DFT results

formula & symmetry & theory & remark & result \\
\hline
Co2Cr & P6_3/mmc & GGA-PBEsol & - & conventional cell volume 61.87 Å³; number of formula units Z 2 \\
SnCSi6 & Pm & GGA-PBEsol & - & unit-cell volume (Z = 1) 150.3 Å³ \\
TiPbP2O8 & C2/m & MACE-MPA-0 (machine-learned potential) & - & volume of the conventional unit cell (24 atoms) 331.6 Å³ \\
Ta2Ir & I4/mmm & r2SCAN+D3(BJ)+SOC & - & cell volume V (Z = 2) 99.34 Å³ \\
MoZr2Hg & P4/mmm & r²SCAN & - & unit cell volume (Z = 1) 80.63 Å³; volume per atom 20.16 Å³ \\
CoVSi & Pnma & r²SCAN & - & cell volume 141.2 Å³; number of formula units Z 4; volume per atom 11.77 Å³ \\
olivine-type CdLiPO4 & - & GGA-PBEsol & - & volume of the unit cell (Z = 4) 324.3 Å³ \\
AlLiS2 & I-42d & HSE & - & unit-cell volume 315.7 Å³; number of formula units Z 4 \\
SnAlZr6 & P4/mmm & optB88-vdW & - & cell volume 172.2 Å³; number of atoms in the cell 8 \\
Al3CoHf2 & P6_3/mmc & HSE & doubtful & conventional cell volume 199.1 Å³; number of formula units Z 2 \\
SnMgP2 & Pbam & r²SCAN & - & conventional cell volume 406.6 Å³; number of atoms in the cell 16 \\
In5GaN5As & P3m1 & GGA-PBEsol & - & unit cell volume 197.3 Å³; number of atoms in the cell 12; volume per atom 16.44 Å³ \\
La2PN & P4/mmm & PW91 & - & unit cell volume 94.26 Å³; number of atoms in the cell 4 \\
CsScSe2O6 & P6_3mc & r2SCAN+rVV10 & - & volume of the conventional unit cell (20 atoms) 358.0 Å³ \\
Sr2SBr2 & P-3m1 & optB86b-vdW & - & unit cell volume (5 atoms) 161.1 Å³ \\
LaSc2In3 & P4/mmm & GGA-PBEsol & - & conventional cell volume (Z = 1) 144.4 Å³ \\